Computed values

r2SCAN run on monoclinic Ba6IrAu3 (P21/c, no. 14) finished: mean Bader charge on barium atoms = 1.07 e, mean Bader charge on iridium atoms = -1.99 e, mean Bader charge on gold atoms = -1.47 e
r2SCAN run on tetragonal SrNi4GeP2 (P4/mmm, no. 123) finished: mean Bader charge on strontium atoms = 1.44 e, mean Bader charge on nickel atoms = 0.03 e, mean Bader charge on germanium atoms = 0.08 e, mean Bader charge on phosphorus atoms = -0.83 e
r2SCAN+rVV10 run on K2SnCl4 (Cmmm) finished: mean Bader charge on potassium atoms = 0.86 e, mean Bader charge on tin atoms = 1.32 e, mean Bader charge on chlorine atoms = -0.76 e
r2SCAN run on tetragonal LaGdO2Te (I4mm, no. 107) finished: mean Bader charge on lanthanum atoms = 2.00 e, mean Bader charge on gadolinium atoms = 2.05 e, mean Bader charge on oxygen atoms = -1.36 e, mean Bader charge on tellurium atoms = -1.32 e
r2SCAN run on Zr2MnGa8 (P4/mmm) finished: mean Bader charge on zirconium atoms = 1.32 e, mean Bader charge on manganese atoms = 0.10 e, mean Bader charge on gallium atoms = -0.34 e
r2SCAN run on monoclinic Sr3AgIn3 (C2/m, no. 12) finished: mean Bader charge on strontium atoms = 1.32 e, mean Bader charge on silver atoms = -0.94 e, mean Bader charge on indium atoms = -1.01 e
r2SCAN run on orthorhombic MnNi5 (Cmmm, no. 65) finished: mean Bader charge on manganese atoms = 0.69 e, mean Bader charge on nickel atoms = -0.14 e
r2SCAN run on C14 Laves phase LuRu2 finished: mean Bader charge on lutetium atoms = 1.57 e, mean Bader charge on ruthenium atoms = -0.78 e
r2SCAN run on orthorhombic Dy6Ni2Ga (Immm, no. 71) finished: mean Bader charge on dysprosium atoms = 0.94 e, mean Bader charge on nickel atoms = -1.79 e, mean Bader charge on gallium atoms = -2.06 e
r2SCAN run on Rb3CdPb4 (Pmmn) finished: mean Bader charge on rubidium atoms = 0.74 e, mean Bader charge on cadmium atoms = -0.19 e, mean Bader charge on lead atoms = -0.50 e
r2SCAN run on orthorhombic LaMg2Ga4 (Immm, no. 71) finished: mean Bader charge on lanthanum atoms = 1.41 e, mean Bader charge on magnesium atoms = 1.50 e, mean Bader charge on gallium atoms = -1.10 e
r2SCAN run on hexagonal Y10FeAl3 (P63/mmc, no. 194) finished: mean Bader charge on yttrium atoms = 0.94 e, mean Bader charge on iron atoms = -2.86 e, mean Bader charge on aluminum atoms = -1.90 e
r2SCAN run on tetragonal CeAcPa2O8 (I-4m2, no. 119) finished: mean Bader charge on cerium atoms = 2.20 e, mean Bader charge on actinium atoms = 2.28 e, mean Bader charge on protactinium atoms = 2.95 e, mean Bader charge on oxygen atoms = -1.30 e
r2SCAN run on monoclinic Mg2Ag2Au (C2/m, no. 12) finished: mean Bader charge on magnesium atoms = 1.56 e, mean Bader charge on silver atoms = -0.78 e, mean Bader charge on gold atoms = -1.56 e
r2SCAN+U run on orthorhombic CrRhO4 (Cmmm, no. 65) finished: mean Bader charge on chromium atoms = 2.05 e, mean Bader charge on rhodium atoms = 1.74 e, mean Bader charge on oxygen atoms = -0.95 e
r2SCAN run on tetragonal Mg2CuGa8 (P4/mmm, no. 123) finished: mean Bader charge on magnesium atoms = 1.59 e, mean Bader charge on copper atoms = -0.37 e, mean Bader charge on gallium atoms = -0.35 e
r2SCAN run on La3YPd12 (P4/mmm) finished: mean Bader charge on lanthanum atoms = 1.47 e, mean Bader charge on yttrium atoms = 1.74 e, mean Bader charge on palladium atoms = -0.51 e
r2SCAN run on tetragonal TiIr4Zn3 (I4/mmm, no. 139) finished: mean Bader charge on titanium atoms = 1.64 e, mean Bader charge on iridium atoms = -0.84 e, mean Bader charge on zinc atoms = 0.58 e
r2SCAN run on hexagonal Hf4C2TeSe (P-6m2, no. 187) finished: mean Bader charge on hafnium atoms = 1.76 e, mean Bader charge on carbon atoms = -2.29 e, mean Bader charge on tellurium atoms = -1.16 e, mean Bader charge on selenium atoms = -1.32 e
r2SCAN+rVV10 run on tetragonal CsAuI3 perovskite (I4/mmm) finished: mean Bader charge on cesium atoms = 0.85 e, mean Bader charge on gold atoms = 0.05 e, mean Bader charge on iodine atoms = -0.30 e
r2SCAN+rVV10 run on tetragonal K5Se3 (I4/m, no. 87) finished: mean Bader charge on potassium atoms = 0.77 e, mean Bader charge on selenium atoms = -1.29 e
r2SCAN+U run on rhombohedral Pb4FeSb3O13 (R3m, no. 160) finished: mean Bader charge on lead atoms = 1.39 e, mean Bader charge on iron atoms = 1.99 e, mean Bader charge on antimony atoms = 3.09 e, mean Bader charge on oxygen atoms = -1.29 e
r2SCAN run on trigonal ordered Zr0.5Ti0.5Cr2 (P-3m1, no. 164) finished: mean Bader charge on zirconium atoms = 1.23 e, mean Bader charge on titanium atoms = 1.25 e, mean Bader charge on chromium atoms = -0.62 e
r2SCAN run on L11 PtAg (R-3m, no. 166) finished: mean Bader charge on platinum atoms = -0.23 e, mean Bader charge on silver atoms = 0.23 e
r2SCAN run on trigonal LiPdIO6 (P-31c, no. 163) finished: mean Bader charge on lithium atoms = 0.93 e, mean Bader charge on palladium atoms = 1.53 e, mean Bader charge on iodine atoms = 3.54 e, mean Bader charge on oxygen atoms = -1.00 e
r2SCAN+rVV10 run on Tl3CmS3 (P21/m) finished: mean Bader charge on thallium atoms = 0.53 e, average Bader charge of Cm = 1.83 e, mean Bader charge on sulfur atoms = -1.14 e
r2SCAN run on hexagonal LaPd5 (P6/mmm, no. 191) finished: mean Bader charge on lanthanum atoms = 1.71 e, mean Bader charge on palladium atoms = -0.34 e
r2SCAN run on cubic WRu3 (Pm-3m, no. 221) finished: mean Bader charge on tungsten atoms = 0.92 e, mean Bader charge on ruthenium atoms = -0.31 e
r2SCAN run on tetragonal Co2RhIr9 (P4/mmm, no. 123) finished: mean Bader charge on cobalt atoms = 0.63 e, mean Bader charge on rhodium atoms = 0.18 e, mean Bader charge on iridium atoms = -0.16 e
r2SCAN run on monoclinic Rb2PaOs3O12 (C2, no. 5) finished: mean Bader charge on rubidium atoms = 0.92 e, mean Bader charge on protactinium atoms = 2.97 e, mean Bader charge on osmium atoms = 2.56 e, mean Bader charge on oxygen atoms = -1.04 e
r2SCAN run on cubic TaCoNi4 (F-43m, no. 216) finished: mean Bader charge on tantalum atoms = 1.42 e, mean Bader charge on cobalt atoms = 0.07 e, mean Bader charge on nickel atoms = -0.37 e
r2SCAN run on orthorhombic SrLa6In5 (Immm, no. 71) finished: mean Bader charge on strontium atoms = 1.10 e, mean Bader charge on lanthanum atoms = 1.05 e, mean Bader charge on indium atoms = -1.48 e